First-principles data

Compound & Symmetry & Theory & Result \\
\hline
indium trifluoride & Pm$\bar{3}$m, #221 & r2SCAN & calculated direct-gap volume deformation potential a$_{V}$ -10.4 eV; bulk modulus −V(∂P/∂V) 97.0 GPa \\
Pb$_{2}$OF$_{2}$ & P4$_{2}$/nmc, #137 & r2SCAN & calculated direct-gap volume deformation potential a$_{V}$ 0.05 eV; bulk modulus −V(∂P/∂V) 33.3 GPa \\
W$_{3}$O$_{8}$ & P2/c, #13 & r²SCAN+U & calculated direct-gap volume deformation potential a$_{V}$ -0.06 eV; slope of ln(magnetic moment) vs. ln(volume) 0.18; bulk modulus −V(∂P/∂V) 131 GPa \\
MgMnSi2O6 & C2/c & r²SCAN+U & calculated direct-gap volume deformation potential a$_{V}$ 0.85 eV; slope of ln(magnetic moment) vs. ln(volume) 0.07; bulk modulus −V(∂P/∂V) 101 GPa \\